| Formula | Space group | Theory | Result |
|---|---|---|---|
| ordered Hg0.5Cd0.5F3 | R-3 | DFT-r2SCAN | shortest Hg–F bond length 2.08 angstrom; shortest Cd–F bond length 2.21 angstrom |
| FeCd16Si15N32 | P1 | DFT-r2SCAN | formation enthalpy -0.7 eV/atom |